r2SCAN+rVV10 gives CaMg3Br8 [R-3m] a hull distance of 16 meV per atom, a cohesive energy (E_coh) of 3.47 eV per atom and a D_calc of 3.71 g/cm³.
DFT (r2SCAN) gives monoclinic SrBON [P2_1/c] a hull distance of 0.0 meV per atom, a cohesive energy (E_coh) of 6.08 eV per atom and a D_calc of 4.17 g/cm³.
r2SCAN+U+rVV10 predicts that rhombohedral In3CrCl6 [R-3c] has a hull distance of 52 meV per atom and a D_calc of 3.65 g/cm³.
r2SCAN+U predicts that triclinic BaTi11O20 [P-1] has a hull distance of 0.0 meV per atom and a D_calc of 4.53 g/cm³.
When CsBiGeS4 (monoclinic) is measured, the density is 4.482 g/cm³ (153 K, calculated from X-ray cell). r2SCAN+rVV10 gives monoclinic CsBiGeS4 [P2_1/c] a hull distance of 0.0 meV per atom, a cohesive energy (E_coh) of 3.61 eV per atom, a D_calc of 4.55 g/cm³ and a formation energy with SOC of -0.745 eV per atom.
r2SCAN+U gives monoclinic Cu3Ti2Nb2O12 [C2/m] a hull distance of 25 meV per atom and a D_calc of 5.34 g/cm³.
r2SCAN+rVV10 gives rhombohedral Cs2KNp3S8 [R3m] a hull distance of 101 meV per atom, a cohesive energy (E_coh) of 4.60 eV per atom, a D_calc of 4.52 g/cm³ and a formation energy with SOC of -1.618 eV per atom.
r2SCAN+U gives triclinic Cr3(P2O7)2 [P-1] a hull distance of 6 meV per atom and a D_calc of 3.54 g/cm³.
DFT (r2SCAN) predicts that Na8SnP4 [Fd-3m] has a hull distance of 0.0 meV per atom, a cohesive energy (E_coh) of 2.45 eV per atom, a D_calc of 2.25 g/cm³ and a formation energy with SOC of -0.496 eV per atom.
r2SCAN+U predicts that TlBa2PuF8 [I-4m2] has a hull distance of 21 meV per atom and a D_calc of 6.45 g/cm³.
DFT (r2SCAN) predicts that Na2SeS3 [P21/c] has a hull distance of 0.0 meV per atom, a cohesive energy (E_coh) of 2.97 eV per atom and a D_calc of 2.54 g/cm³.
r2SCAN+rVV10 gives orthorhombic HoSI [Pmmn] (remark: 4f levels left out) a hull distance of 0.0 meV per atom, a D_calc of 5.37 g/cm³ and a formation energy with SOC of -2.063 eV per atom.
r2SCAN+U predicts that SrMo2(PO4)3 [P-1] has a hull distance of 0.0 meV per atom and a D_calc of 3.80 g/cm³.
DFT (r2SCAN) predicts that monoclinic BaCrThN4 [P2_1/m] has a hull distance of 6 meV per atom, a cohesive energy (E_coh) of 5.61 eV per atom, a D_calc of 6.65 g/cm³ and a formation energy with SOC of -1.236 eV per atom.
r2SCAN+rVV10 predicts that MgZnTe2 [R3m] has a hull distance of 24 meV per atom, a cohesive energy (E_coh) of 2.88 eV per atom, a D_calc of 4.66 g/cm³ and a formation energy with SOC of -0.748 eV per atom.
r2SCAN+rVV10 gives monoclinic RbNa3Ag2Sb2 [Pm] a hull distance of 40 meV per atom, a cohesive energy (E_coh) of 2.41 eV per atom, a D_calc of 4.42 g/cm³ and a formation energy with SOC of -0.393 eV per atom.
r2SCAN+rVV10 predicts that Na4Ba2SrAs4 [Immm] has a hull distance of 17 meV per atom, a cohesive energy (E_coh) of 3.07 eV per atom and a D_calc of 4.27 g/cm³.
DFT (r2SCAN) gives InNbO4 [Cmmm] a hull distance of 55 meV per atom, a cohesive energy (E_coh) of 5.82 eV per atom and a D_calc of 6.09 g/cm³.
Measurements on Cu3(AsO4)2 (P21/c) find a density of 5.18 g/cm³ (lammerite). r2SCAN+U predicts that alpha-copper(II) arsenate [P2_1/c] has a hull distance of 0.0 meV per atom and a D_calc of 5.24 g/cm³.
r2SCAN+rVV10 predicts that rhombohedral Cs3LiNp3S8 [R-3m] has a hull distance of 37 meV per atom, a cohesive energy (E_coh) of 4.62 eV per atom and a D_calc of 5.05 g/cm³.
r2SCAN+rVV10 predicts that monoclinic Rb3AcBi2S6 [C2/m] has a hull distance of 0.0 meV per atom, a cohesive energy (E_coh) of 3.84 eV per atom, a D_calc of 5.10 g/cm³ and a formation energy with SOC of -1.291 eV per atom.
r2SCAN+rVV10 gives C3H3NOS2 [P21/c] a hull distance of 171 meV per atom, a cohesive energy (E_coh) of 4.62 eV per atom and a D_calc of 1.73 g/cm³.
r2SCAN+rVV10 gives monoclinic BiMo2O7(O3) [P2_1/m] a hull distance of 133 meV per atom, a cohesive energy (E_coh) of 4.79 eV per atom, a D_calc of 5.10 g/cm³ and a formation energy with SOC of -1.433 eV per atom.
DFT (r2SCAN) gives tetragonal Al2CS [I-42d] a hull distance of 0.0 meV per atom, a cohesive energy (E_coh) of 5.16 eV per atom and a D_calc of 2.67 g/cm³.